First-principles data

SrCF in C2/m, electrons; HSE06 with spin–orbit coupling; Seebeck coefficient at 900 K and a carrier concentration of 1e+18 cm⁻³: -713 μV K⁻¹; Seebeck coefficient at 900 K and a carrier concentration of 1e+19 cm⁻³: -515 μV K⁻¹; Seebeck coefficient at 900 K and a carrier concentration of 1e+20 cm⁻³: -319 μV K⁻¹; Seebeck coefficient at 900 K and a carrier concentration of 1e+21 cm⁻³: -144 μV K⁻¹
Cu$_{2}$ScInO$_{4}$ in P$\bar{3}$m1, electrons in the conduction band; r²SCAN with spin–orbit coupling (remark: The undoped crystal's own electrons and holes change the coefficient by 10 μV/K or more up to 10¹⁸ per cm³ at 900 K, and the second set's often at heavier doping and lower temperature too. Those values hang on the gap, and on giving electrons and holes the same relaxation time. r2SCAN usually makes a gap too narrow. HSE06 gives these bands a gap of 2.10 eV); Seebeck coefficient at 900 K and a carrier concentration of 1e+18 cm⁻³: -473 μV K⁻¹; Seebeck coefficient at 900 K and a carrier concentration of 1e+19 cm⁻³: -363 μV K⁻¹; Seebeck coefficient at 900 K and a carrier concentration of 1e+20 cm⁻³: -176 μV K⁻¹
MgCd$_{3}$Te$_{4}$ in Amm2, free holes; r²SCAN with spin–orbit coupling; Seebeck coefficient at 900 K and a carrier concentration of 1e+18 cm⁻³: 640 μV K⁻¹; Seebeck coefficient at 900 K and a carrier concentration of 1e+19 cm⁻³: 443 μV K⁻¹; Seebeck coefficient at 900 K and a carrier concentration of 1e+20 cm⁻³: 251 μV K⁻¹; Seebeck coefficient at 900 K and a carrier concentration of 1e+21 cm⁻³: 94 μV K⁻¹
TeSe$_{2}$O$_{6}$ in P2$_{1}$/c, free holes; HSE06 with spin–orbit coupling; Seebeck coefficient at 900 K and a carrier concentration of 1e+18 cm⁻³: 662 μV K⁻¹; Seebeck coefficient at 900 K and a carrier concentration of 1e+19 cm⁻³: 464 μV K⁻¹; Seebeck coefficient at 900 K and a carrier concentration of 1e+20 cm⁻³: 269 μV K⁻¹; Seebeck coefficient at 900 K and a carrier concentration of 1e+21 cm⁻³: 92 μV K⁻¹
Li$_{5}$NbO$_{5}$ in C2/c, free holes; HSE06 with spin–orbit coupling; Seebeck coefficient at 900 K and a carrier concentration of 1e+18 cm⁻³: 860 μV K⁻¹; Seebeck coefficient at 900 K and a carrier concentration of 1e+19 cm⁻³: 662 μV K⁻¹; Seebeck coefficient at 900 K and a carrier concentration of 1e+20 cm⁻³: 463 μV K⁻¹; Seebeck coefficient at 900 K and a carrier concentration of 1e+21 cm⁻³: 265 μV K⁻¹
sodium hydrogen sulfate (NaHSO$_{4}$) in P2$_{1}$/c, free holes; r²SCAN with spin–orbit coupling (remark: The holes are so heavy that they may hop rather than move in bands, which the calculation assumes); Seebeck coefficient at 900 K and a carrier concentration of 1e+18 cm⁻³: 852 μV K⁻¹; Seebeck coefficient at 900 K and a carrier concentration of 1e+19 cm⁻³: 654 μV K⁻¹; Seebeck coefficient at 900 K and a carrier concentration of 1e+20 cm⁻³: 455 μV K⁻¹; Seebeck coefficient at 900 K and a carrier concentration of 1e+21 cm⁻³: 254 μV K⁻¹
Hf$_{3}$GeO$_{8}$ in P$\bar{4}$3m, electrons in the conduction band; r²SCAN with spin–orbit coupling; Seebeck coefficient at 900 K and a carrier concentration of 1e+18 cm⁻³: -762 μV K⁻¹; Seebeck coefficient at 900 K and a carrier concentration of 1e+19 cm⁻³: -564 μV K⁻¹; Seebeck coefficient at 900 K and a carrier concentration of 1e+20 cm⁻³: -367 μV K⁻¹; Seebeck coefficient at 900 K and a carrier concentration of 1e+21 cm⁻³: -179 μV K⁻¹
Ag$_{3}$(SeO$_{4}$)F in P$\bar{4}$3m, electrons in the conduction band; HSE06 with spin–orbit coupling; Seebeck coefficient at 900 K and a carrier concentration of 1e+18 cm⁻³: -508 μV K⁻¹; Seebeck coefficient at 900 K and a carrier concentration of 1e+19 cm⁻³: -312 μV K⁻¹; Seebeck coefficient at 900 K and a carrier concentration of 1e+20 cm⁻³: -135 μV K⁻¹